r²SCAN gives scheelite SrWO<sub>4</sub> in I4<sub>1</sub>/a, No. 88 a cell volume V (24 atoms) of 352.0 Å³. DFT-LDA gives S2 Se4 Zr3 in P3m1, No. 156 a cell volume V of 204.9 Å³ and a number of atoms in the cell of 9. TM gives HfMoSi4 in P4/mmm a cell volume V (6 atoms) of 86.27 Å³. r²SCAN gives In3 Pb1 Ru2 in Fmmm, No. 69 a cell volume V (24 atoms) of 518.3 Å³. GGA-PBEsol predicts that In2Ga5P6Sb in R3m has a cell volume V (hexagonal axes) of 954.5 Å³ and a number of formula units Z of 3. PET-OMat-S (machine-learned potential) predicts that TiRh in Cmmm has a cell volume V (8 atoms) of 119.8 Å³. r²SCAN predicts that MgV2O4 in Cmcm (remark: not the ground state; doubtful) has a cell volume V (Z = 4) of 267.5 Å³. r²SCAN gives LiCu5Si2 in R-3m a cell volume V (hexagonal axes) of 279.1 Å³ and a number of formula units Z of 3. r²SCAN predicts that Sc6PtZn3 in P21/m has a cell volume V of 388.0 Å³ and a number of formula units Z of 2. r²SCAN gives Ag1 Al1 S2 in P3m1, No. 156 a cell volume V of 73.44 Å³ and a number of formula units Z of 1. r²SCAN gives fcc Ti a cell volume V of 69.36 Å³, a number of atoms in the cell of 4 and a volume per atom of 17.34 Å³. SCAN+rVV10 gives CdHfN2 in R-3m a cell volume V (hexagonal axes) of 149.8 Å³, a number of formula units Z of 3 and a volume per atom of 12.48 Å³.